Calculated properties

- orthorhombic Mg3SeS2 in Immm, no. 71, Se_i: DD-RSH-CAM (remark: further charges may be stable) (2+/0) thermodynamic transition level above the valence band edge 0.71 eV, (2+/0) thermodynamic transition level below the conduction band edge 3.07 eV
- tetragonal Bi2Cu2ZrO4S2 in I4/mmm, no. 139: r2SCAN shifted to the HSE06 gap static refractive index n(0) 2.95, high-frequency relative permittivity 8.70, refractive index at a wavelength of 589 nm 3.34, long-wavelength refractive-index anisotropy 0.025, Δn(589 nm) 0.017, direct absorption edge (α = 1 μm⁻¹) 1.69 eV
- orthorhombic MgSeO4 in Pnma, no. 62, Mg_i, in equilibrium with the host's decomposition products: r2SCAN with HSE06 band edges (remark: further charges may be stable) formation energy (E_F = E_g/2) 1.77 eV
- orthorhombic LiBeN2H5F4 in Pna2_1, no. 33: r²SCAN upper bound on the polarization switching barrier 55.9 meV atom⁻¹, upper limit on the depth of the polar energy well 55.9 meV atom⁻¹, intrinsic coercive field E_c (upper bound) 197 MV/cm, energy of the nonpolar reference structure relative to the polar phase 55.9 meV atom⁻¹
- orthorhombic Ca4MgSi2N6 in Fddd, no. 70, P_Si: r2SCAN with HSE06 band edges (remark: further charges may be stable) (+/−) thermodynamic transition level above the valence band edge 2.97 eV, (+/−) thermodynamic transition level below the conduction band edge 0.68 eV
- Ba3Mg20In14 in Pm-3m: r²SCAN number of electrons in occupied 5p states per Ba atom 6.0, barycentre of the filled part of the Ba 5p band referenced to the Fermi energy -14.30 eV, number of electrons in occupied 5s states per In atom 1.4, barycentre of the filled part of the In 5s band referenced to the Fermi energy -6.00 eV, number of electrons in occupied 5p states per In atom 3.3, barycentre of the filled part of the In 5p band referenced to the Fermi energy -2.52 eV
- triclinic CaMn4Si5O15 in P-1, no. 2: r2SCAN+U elastic constant C11 201 GPa, elastic constant C12 75.9 GPa, elastic constant C13 62.8 GPa, elastic constant C22 164 GPa, elastic constant C23 70.5 GPa, elastic constant C33 190 GPa
- tetragonal Zr3Pd4Bi4 in I-42m, no. 121: r²SCAN (remark: without LO-TO splitting) highest Γ-point phonon frequency 194 cm⁻¹
- monoclinic BaWF6 in C2/m, no. 12: r2SCAN+U shifted to the HSE06 gap static refractive index n(0) 1.60, high-frequency relative permittivity 2.55, refractive index at a wavelength of 589 nm 1.62, long-wavelength refractive-index anisotropy 0.051, Δn(589 nm) 0.058, direct absorption edge (α = 1 μm⁻¹) 5.54 eV
- In4Se3S in P63mc, holes: HSE06 with spin–orbit coupling S at carrier concentration 1e+18 cm⁻³ and T = 600 K 541 uV/K, S at carrier concentration 1e+19 cm⁻³ and T = 600 K 343 uV/K, S at carrier concentration 1e+20 cm⁻³ and T = 600 K 150 uV/K
- triclinic CH8N4O4S in P-1, no. 2: r2SCAN+rVV10 number of electrons in occupied 2p states per N atom 3.9, occupied N 2p band centre relative to the VBM -5.59 eV, number of electrons in occupied 3p states per S atom 1.2, occupied S 3p band centre relative to the VBM -5.64 eV
- monoclinic C10H10Cl2Cr2N2O6 in P2_1/c, no. 14: r2SCAN+rVV10 shifted to the HSE06 gap direct absorption edge (α = 1 μm⁻¹) 3.94 eV, calculated absorption onset energy minus bandgap 0.05 eV, direct absorption edge (α = 10 μm⁻¹) 4.28 eV, linear absorption coefficient (direct transitions, 589 nm) 0.00 per μm, ideal solar cell efficiency η (thickness L = 0.5 μm, direct absorption) 0.0 %
- trigonal Zr3NbAl2C2 in P3m1, no. 156: PBEsol+DMFT maximum PM-phase persistent d-shell moment 0.093 μB, largest instantaneous d-shell magnetic moment 1.696 μB, quasiparticle mass enhancement 1/Z 1.027
- CaB2O4(I): HSE06 (remark: without LO-TO splitting) highest Γ-point phonon frequency 1623 cm⁻¹
- orthorhombic Sr2MgTe3 in Pnma, no. 62: r2SCAN+rVV10 shifted to the HSE06 gap calculated absorption onset energy minus bandgap 0.51 eV, direct absorption edge (α = 10 μm⁻¹) 3.47 eV, linear absorption coefficient (direct transitions, 589 nm) 0.00 per μm, ideal solar cell efficiency η (thickness L = 0.5 μm, direct absorption) 4.6 %
- monoclinic Hf2Se3S3 in Pm, no. 6: r2SCAN+rVV10 elastic constant C46 1.4 GPa